BaY₂O₄ (Pmmn)
functional: HSE06
calculated lowest direct bandgap: 5.06 eV

CsLaCdS₃ (Cmcm)
functional: r2SCAN+rVV10
separation between the STH level and the top of the valence band: 1.18 eV
self-trapping energy of the hole polaron: 0.35 eV

K₂Ce₂PuS₆ (C2/m)
functional: HSE06
calculated lowest direct bandgap: 0.86 eV

CsYHgSe3 (Cmcm), on the r2SCAN+rVV10 structure
functional: LC-ωPBE
calculated VBM–CBM gap: 6.89 eV
experiment: band gap = 2.54 eV (orthorhombic, single crystal, (001) face, measured on (001) crystal face)

amorphous O₆₀Y₄₀, electrons trapped by the film itself, mean across sites
functional: HSE06
remark: this method failed its lab check; a learned potential made the glass
charge-state transition level (0/−) referenced to the VBM: 4.74 eV
charge-state transition level (0/−) under the CBM: 0.46 eV
charge-state transition level (−/2−) referenced to the VBM: 4.90 eV
charge-state transition level (−/2−) under the CBM: 0.29 eV
charge-state transition level (0/2−) referenced to the VBM: 4.82 eV
charge-state transition level (0/2−) under the CBM: 0.37 eV

GaHBr (C2/m)
functional: PET-OMat-S (machine-learned potential)
volume per atom: 31.1 A^3/atom

CaAu₆Si₂ (P4/mmm)
functional: r²SCAN
per-atom electron population of the occupied Au(5d) states: 9.7
centroid of the occupied Au 5d PDOS (E_F = 0): -4.82 eV
per-atom electron population of the occupied Si(3p) states: 3.3
centroid of the occupied Si 3p PDOS (E_F = 0): -4.20 eV

Sr₄Ag₂N (I4/mmm)
functional: r²SCAN
remark: metallic, and in good metals electrons carry most of the heat
electronic contribution to the thermal conductivity at 300 K (Wiedemann–Franz law): 23 W/mK
Pugh ratio (K/G): 2.12
longitudinal speed of sound: 3.47 km s⁻¹
transverse acoustic velocity: 1.87 km s⁻¹
average acoustic velocity: 2.08 km s⁻¹
θ_Debye: 198 K
lower limit of lattice thermal conductivity: 0.41 W/mK

Ti₃Fe₄Al (P4/mmm)
functional: r²SCAN
average Ti Bader charge: 1.29 e
average Fe Bader charge: -1.39 e
average Al Bader charge: 1.71 e

amorphous Si₀.₅₉Sr₀.₃₃Ca₀.₀₈O₀.₆₅N₀.₆₃
functional: r2SCAN+rVV10
remark: a learned potential made the glass
density: 3.48 g cm⁻³

alpha-LaS₂
functional: r²SCAN
convex hull distance ΔE_hull: 0.0 meV/atom
atomization energy per atom: 5.43 eV atom⁻¹
density: 4.81 g cm⁻³
experiment: LaS2 (cubic): density = 4.83 g/cm³; LaS2 (phase not stated): cohesive energy = 377.81 kcal/mol

YAu3Al2 (Cmmm)
functional: r²SCAN
C44: 56.0 GPa
C55: 47.7 GPa
C66: 48.2 GPa